Computed values

According to r2SCAN meta-GGA, Ca₂Ni₃GaSi₄ (P-4m2, no. 115) has a principal component of the electric field gradient at the calcium site of 1.66 ×10²¹ V/m², a Ca-site field-gradient asymmetry parameter of 0.43, an absolute value of the nuclear quadrupole coupling constant of calcium of 1.64 MHz, a max. NQR freq. (Ca) of 0.344 MHz, a principal component of the electric field gradient at the gallium site of -3.08 ×10²¹ V/m² and a Ga-site field-gradient asymmetry parameter of 0.00.
At the r2SCAN meta-GGA level, Cs₂Na₃TlO₄ (P2₁/c, no. 14) shows a principal component of the electric field gradient at the thallium site of 13.2 ×10²¹ V/m² and a Tl-site field-gradient asymmetry parameter of 0.26.
According to r2SCAN meta-GGA, Ba₂Ca₅ (R-3m, no. 166) has a principal component of the electric field gradient at the barium site of 2.92 ×10²¹ V/m², a Ba-site field-gradient asymmetry parameter of 0.00, an absolute value of the nuclear quadrupole coupling constant of barium of 16.6 MHz and a max. NQR freq. (Ba) of 8.32 MHz.
At the r²SCAN+rVV10 level, RbSnF₃ (Pmmn, no. 59) shows a principal component of the electric field gradient at the rubidium site of 3.19 ×10²¹ V/m², a Rb-site field-gradient asymmetry parameter of 0.62, an absolute value of the nuclear quadrupole coupling constant of rubidium of 10.3 MHz, a max. NQR freq. (Rb) of 5.47 MHz, a principal component of the electric field gradient at the tin site of -27.5 ×10²¹ V/m² and a Sn-site field-gradient asymmetry parameter of 0.16.
At the r2SCAN meta-GGA level, MgNbZnIn (Pmmm, no. 47) shows a principal component of the electric field gradient at the indium site of 15.2 ×10²¹ V/m², an In-site field-gradient asymmetry parameter of 0.41, an absolute value of the nuclear quadrupole coupling constant of indium of 284 MHz and a max. NQR freq. (In) of 46.8 MHz.
At the r²SCAN+U level, CaFeV(P2O7)2 (P1) shows a principal component of the electric field gradient at the vanadium site of -6.45 ×10²¹ V/m², a V-site field-gradient asymmetry parameter of 0.33, an absolute value of the nuclear quadrupole coupling constant of vanadium of 8.11 MHz and a max. NQR freq. (V) of 1.72 MHz.
At the r2SCAN meta-GGA level, Ta6AlSi (Pm-3) shows a principal component of the electric field gradient at the tantalum site of 17.8 ×10²¹ V/m², a Ta-site field-gradient asymmetry parameter of 0.52, an absolute value of the nuclear quadrupole coupling constant of tantalum of 1364 MHz, a max. NQR freq. (Ta) of 284 MHz, a principal component of the electric field gradient at the aluminum site of 0.00 ×10²¹ V/m² and a principal component of the electric field gradient at the silicon site of 0.00 ×10²¹ V/m².
According to r²SCAN+rVV10, Sr₃In₂P₄ (C2/c, no. 15) has a principal component of the electric field gradient at the indium site of 3.15 ×10²¹ V/m², an In-site field-gradient asymmetry parameter of 0.63, an absolute value of the nuclear quadrupole coupling constant of indium of 58.8 MHz and a max. NQR freq. (In) of 9.47 MHz.
According to r2SCAN meta-GGA, Sc₃MnPd₂ (Pmmm, no. 47) has a principal component of the electric field gradient at the manganese site of -3.29 ×10²¹ V/m², a Mn-site field-gradient asymmetry parameter of 0.76, an absolute value of the nuclear quadrupole coupling constant of manganese of 26.3 MHz, a max. NQR freq. (Mn) of 7.23 MHz, a principal component of the electric field gradient at the palladium site of -3.00 ×10²¹ V/m² and a Pd-site field-gradient asymmetry parameter of 0.16.
According to r2SCAN meta-GGA, Ti₄ZnGe₇ (I-4m2, no. 119) has a principal component of the electric field gradient at the zinc site of -0.74 ×10²¹ V/m², a Zn-site field-gradient asymmetry parameter of 0.00, an absolute value of the nuclear quadrupole coupling constant of zinc of 2.18 MHz and a max. NQR freq. (Zn) of 0.653 MHz.
According to r2SCAN meta-GGA, Ba₈PdAgAu₂ (P2/m, no. 10) has a principal component of the electric field gradient at the palladium site of -1.38 ×10²¹ V/m², a Pd-site field-gradient asymmetry parameter of 0.69, an absolute value of the nuclear quadrupole coupling constant of palladium of 22.1 MHz, a max. NQR freq. (Pd) of 6.15 MHz, a principal component of the electric field gradient at the silver site of 2.08 ×10²¹ V/m² and an Ag-site field-gradient asymmetry parameter of 0.40.
At the r²SCAN+rVV10 level, C₄H₃N₂O₃PZn (P2₁/c, no. 14) shows a principal component of the electric field gradient at the zinc site of -3.89 ×10²¹ V/m², a Zn-site field-gradient asymmetry parameter of 0.52, an absolute value of the nuclear quadrupole coupling constant of zinc of 11.5 MHz, a max. NQR freq. (Zn) of 3.29 MHz, a principal component of the electric field gradient at the phosphorus site of 1.97 ×10²¹ V/m² and a P-site field-gradient asymmetry parameter of 0.68.
At the r²SCAN+rVV10 level, Rb₃TeBr (Pnma, no. 62) shows a principal component of the electric field gradient at the tellurium site of -4.61 ×10²¹ V/m², a Te-site field-gradient asymmetry parameter of 0.73, a principal component of the electric field gradient at the bromine site of 2.89 ×10²¹ V/m², a Br-site field-gradient asymmetry parameter of 0.27, an absolute value of the nuclear quadrupole coupling constant of bromine of 21.6 MHz and a max. NQR freq. (Br) of 10.9 MHz.
According to r2SCAN meta-GGA, Sc₃O₃Se (R-3, no. 148) has a principal component of the electric field gradient at the scandium site of 1.80 ×10²¹ V/m², a Sc-site field-gradient asymmetry parameter of 0.54, an absolute value of the nuclear quadrupole coupling constant of scandium of 9.60 MHz, a max. NQR freq. (Sc) of 2.00 MHz, a principal component of the electric field gradient at the oxygen site of -1.77 ×10²¹ V/m² and an O-site field-gradient asymmetry parameter of 0.48.
At the r2SCAN meta-GGA level, NiPS (P2₁3, no. 198) shows a principal component of the electric field gradient at the sulfur site of 7.58 ×10²¹ V/m², a S-site field-gradient asymmetry parameter of 0.00, an absolute value of the nuclear quadrupole coupling constant of sulfur of 12.7 MHz and a max. NQR freq. (S) of 6.36 MHz.
According to r2SCAN meta-GGA, Sc₅HfN₅ (C2/m, no. 12) has a principal component of the electric field gradient at the hafnium site of 3.81 ×10²¹ V/m², a Hf-site field-gradient asymmetry parameter of 0.37, an absolute value of the nuclear quadrupole coupling constant of hafnium of 311 MHz and a max. NQR freq. (Hf) of 65.6 MHz.